DFT results

Calculations on MoTa2Te6 [C2/m, No. 12] with r2SCAN+D4 yield a unit-cell volume (Z = 2) of 483.5 Å³.
With r²SCAN, we obtain for ZnMoB [Cmcm, No. 63] a unit-cell volume of 139.7 Å³ and a number of formula units Z of 4.
With PET-OMat-S (machine-learned potential), we obtain for wurtzite CdS [P63mc, No. 186] a unit cell volume of 104.7 Å³ and a number of atoms in the cell of 4.
With PBEsol, we obtain for Ni3GeSi [P-6m2, No. 187] a cell volume (Z = 1) of 60.61 Å³.
Calculations on ZrKCs2OF5 [I4mm, No. 107] with PBEsol yield a unit cell volume of 396.2 Å³ and a number of formula units Z of 2.
With HSE06, we obtain for VWTiC3 [P3m1, No. 156] a cell volume (6 atoms) of 57.63 Å³.
Calculations on ZnSn2Cl6 [C2/c] with r²SCAN yield a unit cell volume (36 atoms) of 1018 Å³.
With r2SCAN+rVV10, we obtain for Mg2ZrN2 [P-3m1] a unit cell volume of 68.00 Å³, a number of atoms in the cell of 5 and a volume per atom of 13.60 Å³.
Calculations on ordered Ga0.2Al0.8As [I-4, No. 82] with r2SCAN+rVV10 yield a unit-cell volume of 453.8 Å³, a number of atoms in the cell of 20 and a volume per atom of 22.69 Å³.
With r2SCAN+rVV10, we obtain for CoRhBi2 [Pmm2] a cell volume V (4 atoms) of 90.60 Å³ and a volume per atom of 22.65 Å³.
Calculations on GaAg3Sr [I4mm, No. 107] with HSE06 yield a unit cell volume of 233.9 Å³ and a number of atoms in the cell of 10.
With PBE, we obtain for inverse tetragonal Heusler SnPtMn2 a cell volume (8 atoms) of 126.5 Å³ and a volume per atom of 15.81 Å³.
With MACE-MPA-0 (machine-learned potential), we obtain for Co6AlTi [P4/mmm, No. 123] a unit cell volume (Z = 1) of 92.67 Å³ and a volume per atom of 11.58 Å³.
With HSE06, we obtain for LuS2 [P21/c, No. 14] a unit cell volume of 230.3 Å³, a number of formula units Z of 4 and a volume per atom of 19.19 Å³.
Calculations on Si3C2Ge [I-4m2] with MACE-MPA-0 (machine-learned potential) yield a unit cell volume of 159.7 Å³ and a number of atoms in the cell of 12.
With r2SCANh, we obtain for ScSbTe3 [R3m, No. 160] a unit-cell volume (hexagonal axes, 15 atoms) of 479.7 Å³ and a volume per atom of 31.98 Å³.